DFT results

Q: What does HISS give for monoclinic Zr5Mo [#12]?
A: The calculated bandgap is 0.0 eV.